First-principles data

Calculations on Rb2K3NaBr6 in No. 12 with r2SCAN+rVV10 yield an energy above hull of 21 meV/atom, a cohesive energy of 3.13 eV/atom and a density of 3.11 g/cm³.
With r2SCAN+rVV10, we obtain for Fe4N(110) (Pm-3m) on a Cu3NbSe4(110) (P-43m) substrate a shortest distance across of 2.43 Å and an interface dipole of -1.47 eV.
With r2SCAN shifted to the HSE06 gap, we obtain for RuIrF6 in No. 148 a calculated onset above band gap of 0.04 eV, an onset of direct absorption at 10 per μm of 2.51 eV, a direct absorption at 589 nm of 0.00 per μm and an efficiency of an ideal solar cell 0.5 μm thick by direct absorption of 12.2 %.
Calculations on ordered CdTe0.5S0.5 in No. 160 with HSE06+SOC yield a undoped Seebeck coefficient (a, 300 K) of -149 μV/K, a undoped Seebeck coefficient (a, 600 K) of -85 μV/K, a undoped Seebeck coefficient (a, 900 K) of -67 μV/K, a undoped Seebeck coefficient (c, 300 K) of -1031 μV/K, a undoped Seebeck coefficient (c, 600 K) of -587 μV/K and a undoped Seebeck coefficient (c, 900 K) of -435 μV/K.
Calculations on BaB2Se4 in No. 9 with r2SCAN+rVV10 yield a volume of 24.1 Å³ per atom.
Calculations on NbMoS4 in No. 187 with r2SCAN+rVV10 (remark: metallic, and in good metals electrons carry most of the heat) yield a bulk over shear modulus of 1.63, a longitudinal sound speed of 4.61 km/s, a transverse sound speed of 2.68 km/s, a mean sound speed of 2.97 km/s, a Debye temperature of 333 K and a minimum lattice thermal conductivity of 0.79 W/(m K).
Calculations on Hf2Al in I4/mmm with rSCAN yield a density of states within about 0.2 eV of the Fermi level of 0.365 states/eV per atom and a mean Fermi velocity of 6.089 10⁵ m/s.
With PET-OMAD-S (machine-learned potential), we obtain for TaW2Mo5 in I4/mmm a lowest optical phonon at the zone centre (negative if imaginary) of 117.5 cm⁻¹.